Crystal & Symmetry & System & Method & Remark & Result \\
\hline
tetragonal MgRh2In2 & P4/mbm & - & r2SCAN & - & ε2 at 0.5 eV excluding the intraband (Drude) term 22; ε2 at 0.75 eV excluding the intraband (Drude) term 24; ε2 at 1 eV excluding the intraband (Drude) term 23; ε2 at 1.25 eV excluding the intraband (Drude) term 19; ε2 at 1.5 eV excluding the intraband (Drude) term 18; ε2 at 2 eV excluding the intraband (Drude) term 13 \\
MoSe0.5S1.5 & P63/mmc & random alloy & r²SCAN+rVV10 & - & enthalpy of mixing 1.5 meV per atom; regular-solution interaction parameter 0.012 eV per shared site; calculated density 5.41 g/cm³; relative excess volume V^E/V_Vegard 0.5 % \\
WS2 & P63/mmc & Ti migration by the interstitial mechanism, bulk 2H, charge +1, unpaired electrons: 3 & r2SCAN & - & migration barrier within the (0 0 1) plane 0.84 eV \\
amorphous Si70B30 oxynitride with 9% N & - & - & r²SCAN+rVV10 & a learned potential made the glass & mass density (ρ) 2.175 g/cm³; Young's modulus 60.149 GPa; mean cation coordination number 3.689; mean nearest-neighbour bond distance 1.571 angstrom; formation energy -2.633 eV atom⁻¹ \\